Within anisotropic Eliashberg theory in r2SCAN, monoclinic Mo6NbN4 (C2/m) is found to have an anisotropic Eliashberg T_c (r2SCAN) of 7.3 K.